Calculated properties

Within r2SCAN+U, Mn4SrO8 (C2/m, #12) (evaluated at temperature T = 300 K) is found to have a 50% quantile of the κL-weighted phonon frequency distribution for a 100 nm grain size of 152 1/cm and a 90% quantile of the κL-weighted phonon frequency distribution for a 100 nm grain size of 356 1/cm.
Within r2SCAN+U, MnCr2Ti3(PO4)6 (P1) is found to have an energy above the ground-state hull of 54 meV per atom and a ρ_calc of 3.24 g cm⁻³.
Within r2SCAN+rVV10, amorphous Sn62Zn24Hf14 oxide (remark: a learned potential made the glass) is found to have a Born effective charge averaged over Hf atoms of 4.90 e, a Born effective charge averaged over O atoms of -2.14 e, a Born effective charge averaged over Sn atoms of 4.10 e and a Born effective charge averaged over Zn atoms of 2.25 e.
C16 NiZr2 (I4/mcm, #140) (+1.5% uniaxial strain parallel to [110]) was studied in PET-OMat-S (machine-learned potential), where its lowest optical phonon frequency at Γ (imaginary shown as negative) equals 101.9 1/cm.